Q: What does r2SCAN shifted to the HSE06 gap give for KCa12Si4O18(SO4)2F (space group R-3m)?
A: The threshold energy for direct absorption of 1 per micrometer is 6.34 eV, the calculated absorption onset relative to the band gap is 0.33 eV, the threshold energy for direct absorption of 10 per micrometer is 7.67 eV, the absorption coefficient at 589 nm from direct transitions is 0.00 per μm and the ideal solar cell efficiency η (thickness L = 0.5 μm, direct absorption) is 0.0 %.

Q: What does r2SCAN shifted to the HSE06 gap give for BClO$_{3}$Zn$_{2}$ (space group R$\bar{3}$c, no. 167)?
A: The threshold energy for direct absorption of 1 per micrometer is 5.63 eV, the calculated absorption onset relative to the band gap is 0.19 eV, the threshold energy for direct absorption of 10 per micrometer is 6.45 eV, the absorption coefficient at 589 nm from direct transitions is 0.00 per μm and the ideal solar cell efficiency η (thickness L = 0.5 μm, direct absorption) is 0.0 %.